crystal & space group & system & functional & remark & result & expt. \\
\hline
orthorhombic Al2 Au5 Ca1 & Immm, No. 71 & - & r2SCAN meta-GGA & - & interband ε2 (0.5 eV) 75; interband ε2 (0.75 eV) 61; interband ε2 (1 eV) 49; interband ε2 (1.25 eV) 36; interband ε2 (1.5 eV) 25; interband ε2 (2 eV) 16 & - \\
orthorhombic Cd1 Li2 Se4 Si1 & Pmn2₁, No. 31 & - & r2SCAN meta-GGA & - & density 4.06 g/cm³; energy above competing phases -19 meV/atom; cohesive energy 3.35 eV/atom & - \\
La3CSb & Pm-3m & - & r2SCAN+rVV10 & - & interband ε2 (0.5 eV) 4.3; interband ε2 (0.75 eV) 33; interband ε2 (1 eV) 29; interband ε2 (1.25 eV) 12; interband ε2 (1.5 eV) 7.5; interband ε2 (2 eV) 4.6 & - \\
(110) cubic Cu4 Ho1 In1 surface & F-43m, No. 216 & top layer half a plane of Cu, then HoCu₂In & r2SCAN meta-GGA & - & outer atoms move out from slab middle (Cu) -0.29 Å & - \\
AuCu & R-3m & - & r2SCAN meta-GGA & - & density 14.57 g/cm³; mean distance to the nearest neighbour 2.670 Å; lattice constant a 2.857 Å; lattice constant c 12.60 Å; shortest distance from Au to another atom 2.670 Å & AuCu (tetra-auricupride, P4/mmm): density = 15.03 g/cm³ \\
cubic Ba1 F7 Ta1 & Pa-3, No. 205 & - & r2SCAN meta-GGA & - & mean electron mass 34.00 m_e & - \\
trigonal Ca1 O8 Zn7 & P3m1, No. 156 & n-type carriers & r2SCAN + SOC & - & Seebeck coefficient at 600 K (doping 1e+18 per cm³) -398 μV/K; Seebeck coefficient at 600 K (doping 1e+19 per cm³) -209 μV/K; Seebeck coefficient at 600 K (doping 1e+20 per cm³) -70 μV/K & - \\
rhombohedral In1 La3 O6 & R-3, No. 148 & - & r2SCAN meta-GGA & - & static permittivity 16 & - \\
monoclinic Co1 Ir2 & C2/m, No. 12 & - & r2SCAN meta-GGA & - & elastic constant (C44) 157 GPa; elastic constant (C55) 145 GPa; elastic constant (C66) 126 GPa; elastic constant (C15) -24.1 GPa; elastic constant (C25) -2.6 GPa; elastic constant (C35) 5.6 GPa & - \\
trigonal Ba3 In2 Np1 O9 & P-3m1, No. 164 & - & r2SCAN meta-GGA & - & energy above hull 0.0 meV/atom; cohesive energy 5.50 eV/atom; density 7.37 g/cm³; formation energy with spin-orbit coupling -2.797 eV/atom & - \\
rhombohedral Ba8 P1 Pt3 & R-3m, No. 166 & - & r2SCAN+rVV10 & - & exfoliation energy 34.6 meV/Å²; exfoliation energy 211 meV/atom; exfoliation energy from a better stacking 34.9 meV/Å²; layer states at Fermi level 1.23 per eV per atom; layer work function 2.60 eV & - \\
monoclinic Br1 Cl3 Ga1 Na1 & Cm, No. 8 & Cm site ordering, fraction of unlike pairs = 50% & HSE06 hybrid DFT & doubtful: it includes the strain energy of another functional's geometry & energy relative to the P1 order -0.001 meV/atom & - \\
ZrRu2N3 & P4/mmm & - & DFT (PBEsol) & - & density of states within about 0.4 eV of the Fermi level 0.905 states/eV per atom; spin polarisation near the Fermi level -3.99 %; largest spin moment on one atom 0.390 μB & - \\
monoclinic O6 Sc3 Zr1 & P2₁/m, No. 11 & at 300 kelvin & r2SCAN meta-GGA & metallic, and in good metals electrons carry most of the heat; the lattice part leaves out scattering by electrons, so may be too high & lattice thermal conductivity (a) 6.5 W/(m K); lattice thermal conductivity (b) 13 W/(m K); lattice thermal conductivity (c) 8.3 W/(m K) & - \\
CdSnP₂ chalcopyrite & - & self-trapped electron polaron & r2SCAN+rVV10 & no self-trapped carrier was found & trapping energy 0.00 eV & - \\
cubic Cl1 Ga3 Li4 O12 Si3 & P-43n, No. 218 & - & r2SCAN meta-GGA & - & shear modulus 31.5 GPa; Young's modulus 80.2 GPa; Poisson ratio 0.27; density 2.97 g/cm³; hydrostatic bulk modulus 58.6 GPa; universal anisotropy index 0.47 & - \\
P4/mmm NbIr (101) grown on P6₃/mmc InGaO₃ (0001) & - & - & r2SCAN+rVV10 & - & shortest distance across 1.97 Å; interface dipole 0.0652 eV & - \\
Pm-3m NiAl (111) grown on R-3m RbSmO₂ (0001) & - & - & r2SCAN+rVV10 & - & shortest distance across 3.31 Å; interface dipole 2.74 eV & - \\
monoclinic Cu1 Mo3 S8 V1 & P2₁/c, No. 14 & - & r2SCAN meta-GGA & - & energy of formation -0.9 eV/atom & - \\
triclinic C₃₀H₂₄Cl₆N₄O₈Zn₂ & P-1, No. 2 & - & r2SCAN+rVV10 & - & electron mass (along a) 8.4 m_e & - \\
Sr2CdC3N6 & C2/m & - & HSE06+BSE & - & binding energy of the lowest direct exciton 1.014 eV; refractive index at 589 nm with excitons 1.953 & - \\
Ba2CaCuSb2F14 & C2/c & - & r2SCAN+U & - & magnetisation 0.038 T & - \\
Ti8ON7 & Fm-3m & neutral Ti vacancy, site 24e at 0.26 0 0, Ti-rich & r2SCAN meta-GGA & - & defect formation energy 2.4 eV & - \\
rhombohedral Ag2 Se2 Sn1 & R-3m, No. 166 & - & r2SCAN meta-GGA & - & states at Fermi level with spin-orbit coupling 0.10 per eV per atom & - \\